First-principles data

1. lithium thiogallate (LiGaS2) [I-42d, #122]: r²SCAN+rVV10 cell volume V 315.4 Å³, number of formula units Z 4
2. K2Cd(CN)4 [Fd-3m]: HSEsol cell volume V 2103 Å³, number of atoms in the cell 88
3. intermetallic Ti2Pd5Cu [I4/mmm, #139]: MACE-MPA-0 (machine-learned potential) cell volume V (Z = 2) 236.3 Å³
4. rock-salt YbSe [Fm-3m]: PBE (remark: doubtful) cell volume V (Z = 4) 205.9 Å³, volume per atom 25.73 Å³
5. intermetallic Zr4Zn3AgIn4 [Imm2, #44]: PET-MAD-S 1.6 (machine-learned potential) cell volume V (Z = 2) 473.9 Å³, volume per atom 19.75 Å³
6. Ag4Ba2HfO8Zr [P-1, #2]: PBEsol cell volume V 283.4 Å³, number of formula units Z 1
7. C2NTa6 [P-31m, #162]: r2SCAN cell volume V (9 atoms) 122.2 Å³
8. Pt3Pd [I4/mmm]: r²SCAN+SOC cell volume V 121.3 Å³, number of formula units Z 2
9. zinc manganese oxide ZnMn3O7 [R-3, #148]: r²SCAN+U+rVV10 cell volume V (hexagonal axes, Z = 6) 693.7 Å³
10. Ag2SiO5 [I41/a]: r2SCAN cell volume V (Z = 4) 406.7 Å³
11. V2AuGa [P4/mmm]: revPBE (remark: doubtful) cell volume V (Z = 1) 60.16 Å³
12. Nb2Ta3 [C2/m]: r2SCAN cell volume V 180.4 Å³, number of atoms in the cell 10, volume per atom 18.04 Å³
13. palladium platinum germanide PdPt2Ge4 [P2/m, #10]: MACE-MPA-0 (machine-learned potential) cell volume V 251.1 Å³, number of formula units Z 2
14. barium terbium niobium oxide Ba2TbNbO6 [I4/m, #87]: r²SCAN+D3 cell volume V (20 atoms) 301.4 Å³
15. lead tin zinc sulfide PbSn2ZnS4 [P2/m, #10]: PBEsol cell volume V 177.7 Å³, number of atoms in the cell 8, volume per atom 22.21 Å³
16. intermetallic BaCu2Ga2 [I4/mmm, #139]: r2SCAN cell volume V 215.9 Å³, number of atoms in the cell 10, volume per atom 21.59 Å³
17. Nb2VAu [P4/mmm]: r2SCAN cell volume V (Z = 1) 66.88 Å³
18. intermetallic TaVCu6Zn4 [I4/mmm, #139]: HSE06 cell volume V (24 atoms) 318.3 Å³
19. gallium tin telluride GaSnTe2 [P4/mmm, #123]: PET-MAD-S 1.6 (machine-learned potential) cell volume V 117.1 Å³, number of atoms in the cell 4
20. ordered InSe0.5S0.5 [Pmn21, #31]: r²SCAN+D3(BJ) cell volume V 201.7 Å³, number of atoms in the cell 8
21. In2Ni2O12Rh2SnZn [R3, #146]: r2SCAN cell volume V (hexagonal axes) 658.8 Å³, number of formula units Z 3, volume per atom 10.98 Å³
22. silicon monotelluride (SiTe) [Cmc21, #36]: rVV10 cell volume V 235.0 Å³, number of atoms in the cell 8, volume per atom 29.38 Å³
23. indium tantalum oxide InTa9O24 [C2/c, #15]: r2SCAN cell volume V (136 atoms) 1704 Å³
24. tin silicide SnSi2 [I-4m2, #119]: LDA cell volume V 283.2 Å³, number of formula units Z 4, volume per atom 23.60 Å³